La2IrO6 (No. 147); r²SCAN; unit-cell volume: 112.8 Å³; number of formula units Z: 1
AgBi4S7 (No. 164); r²SCAN+rVV10; volume of the unit cell (12 atoms): 294.7 Å³
BeGeF4 (No. 11); r²SCAN; unit cell volume: 161.5 Å³; number of atoms in the cell: 12; volume per atom: 13.46 Å³
CaSrSb2As2 (Pm); GGA-PBEsol; cell volume V: 158.6 Å³; number of formula units Z: 1